Computed values

Formula	Symmetry	Theory	Remark	Result
rhombohedral CdO	R3m	r²SCAN+SOC	The undoped crystal's own electrons and holes change the coefficient by 10 μV/K or more up to 10¹⁹ per cm³ at 300 K, up to 10²⁰ at 600 K and up to 10²⁰ at 900 K, and the second set's often at heavier doping and lower temperature too. Those values, of which some even have their sign reversed, hang on the gap, and on giving electrons and holes the same relaxation time. r2SCAN usually makes a gap too narrow. HSE06 gives these bands a gap of 1.05 eV	intrinsic carrier conc. (T = 300 K) 4.8e+17 cm^-3; intrinsic carrier conc. (T = 600 K) 4.7e+18 cm^-3; intrinsic carrier conc. (T = 900 K) 1.5e+19 cm^-3
Sc3OsC4	C2/m	r²SCAN+SOC	The undoped crystal's own electrons and holes change the coefficient by 10 μV/K or more up to 10²¹ per cm³ at 300 K, up to 10²¹ at 600 K and up to 10²¹ at 900 K, and the second set's often at heavier doping and lower temperature too. Those values hang on the overlap, and on giving electrons and holes the same relaxation time. r2SCAN can close a real gap. HSE06 gives these bands no gap	intrinsic carrier conc. (T = 300 K) 1.3e+21 cm^-3; intrinsic carrier conc. (T = 600 K) 1.4e+21 cm^-3; intrinsic carrier conc. (T = 900 K) 1.6e+21 cm^-3
trigonal MoSeS	P3̄m1	r²SCAN+SOC	The undoped crystal's own electrons and holes change the coefficient by 10 μV/K or more up to 10¹⁹ per cm³ at 900 K, and the second set's often at heavier doping and lower temperature too. Those values hang on the gap, and on giving electrons and holes the same relaxation time. r2SCAN usually makes a gap too narrow. HSE06 gives these bands a gap of 1.29 eV	intrinsic carrier conc. (T = 600 K) 4.2e+16 cm^-3; intrinsic carrier conc. (T = 900 K) 1.3e+18 cm^-3
tetragonal AgCu₂VSe₄	P4̄2m	r²SCAN+SOC	The undoped crystal's own electrons and holes change the coefficient by 10 μV/K or more up to 10¹⁹ per cm³ at 900 K, and the second set's often at heavier doping and lower temperature too. Those values hang on the gap, and on giving electrons and holes the same relaxation time. r2SCAN usually makes a gap too narrow. HSE06 gives these bands a gap of 1.59 eV	intrinsic carrier conc. (T = 600 K) 8.4e+16 cm^-3; intrinsic carrier conc. (T = 900 K) 2.8e+18 cm^-3
brownmillerite Sr₂In₂O₅	Ima2	r²SCAN+SOC	-	intrinsic carrier conc. (T = 900 K) 5.9e+15 cm^-3
monoclinic TmP₅	P2₁/m	HSE06 hybrid DFT	-	intrinsic carrier conc. (T = 600 K) 5.4e+16 cm^-3; intrinsic carrier conc. (T = 900 K) 1e+18 cm^-3
monoclinic ordered Bi₂Se₀.₅S₂.₅	C2/m	r²SCAN+SOC	The undoped crystal's own electrons and holes change the coefficient by 10 μV/K or more up to 10¹⁸ per cm³ at 300 K, up to 10²⁰ at 600 K and up to 10²⁰ at 900 K, and the second set's often at heavier doping and lower temperature too. Those values, of which some even have their sign reversed, hang on the gap, and on giving electrons and holes the same relaxation time. r2SCAN usually makes a gap too narrow. HSE06 gives these bands a gap of 0.44 eV	intrinsic carrier conc. (T = 300 K) 2.3e+17 cm^-3; intrinsic carrier conc. (T = 600 K) 8.3e+18 cm^-3; intrinsic carrier conc. (T = 900 K) 3.9e+19 cm^-3
tetragonal Hf₂TiPt₄Sb₄	I4̄2m	r²SCAN+SOC	The undoped crystal's own electrons and holes change the coefficient by 10 μV/K or more up to 10¹⁸ per cm³ at 900 K, and the second set's often at heavier doping and lower temperature too. Those values hang on the gap, and on giving electrons and holes the same relaxation time. HSE06 gives these bands a gap of 1.19 eV	intrinsic carrier conc. (T = 600 K) 1e+16 cm^-3; intrinsic carrier conc. (T = 900 K) 5.9e+17 cm^-3
rhombohedral MgTiN₂	R3̄m	HSE06+SOC	-	intrinsic carrier conc. (T = 600 K) 3.4e+14 cm^-3; intrinsic carrier conc. (T = 900 K) 4.4e+16 cm^-3
ErP	Fm-3m	r²SCAN+SOC	The undoped crystal's own electrons and holes change the coefficient by 10 μV/K or more up to 10²⁰ per cm³ at 300 K, up to 10²¹ at 600 K and up to 10²¹ at 900 K, and the second set's often at heavier doping and lower temperature too. Those values, of which some even have their sign reversed, hang on the overlap, and on giving electrons and holes the same relaxation time. r2SCAN can close a real gap. In the DFT code and without spin-orbit coupling, HSE06 gives these bands no gap	intrinsic carrier conc. (T = 300 K) 3.3e+20 cm^-3; intrinsic carrier conc. (T = 600 K) 3.5e+20 cm^-3; intrinsic carrier conc. (T = 900 K) 3.8e+20 cm^-3
tetragonal Al₂GeTe₄	I4̄	r²SCAN+SOC	The undoped crystal's own electrons and holes change the coefficient by 10 μV/K or more up to 10¹⁸ per cm³ at 600 K and up to 10¹⁹ at 900 K, and the second set's often at heavier doping and lower temperature too. Those values hang on the gap, and on giving electrons and holes the same relaxation time. r2SCAN usually makes a gap too narrow. HSE06 gives these bands a gap of 0.88 eV	intrinsic carrier conc. (T = 300 K) 2.7e+14 cm^-3; intrinsic carrier conc. (T = 600 K) 3e+17 cm^-3; intrinsic carrier conc. (T = 900 K) 4.1e+18 cm^-3
orthorhombic NaAuO₂	Cmcm	r²SCAN+SOC	-	intrinsic carrier conc. (T = 900 K) 3.1e+16 cm^-3
triclinic C₁₂H₁₀Br₄Hg₂N₄	P1̄	r²SCAN+SOC	The holes are so heavy that they may hop rather than move in bands, which the calculation assumes	intrinsic carrier conc. (T = 900 K) 7.3e+15 cm^-3
monoclinic BaP₃	P2₁/c	r²SCAN+SOC	-	intrinsic carrier conc. (T = 900 K) 2.5e+16 cm^-3
cubic SmRh₃C	Pm3̄m	HSE06 hybrid DFT	-	intrinsic carrier conc. (T = 300 K) 1e+21 cm^-3; intrinsic carrier conc. (T = 600 K) 1.1e+21 cm^-3; intrinsic carrier conc. (T = 900 K) 1.1e+21 cm^-3
BiCuZrS4	Imma	r²SCAN+SOC	The undoped crystal's own electrons and holes change the coefficient by 10 μV/K or more up to 10¹⁹ per cm³ at 600 K and up to 10²⁰ at 900 K, and the second set's often at heavier doping and lower temperature too. Those values, of which some even have their sign reversed, hang on the gap, and on giving electrons and holes the same relaxation time. r2SCAN usually makes a gap too narrow. HSE06 gives these bands a gap of 0.87 eV	intrinsic carrier conc. (T = 300 K) 5.8e+15 cm^-3; intrinsic carrier conc. (T = 600 K) 9.3e+17 cm^-3; intrinsic carrier conc. (T = 900 K) 8.2e+18 cm^-3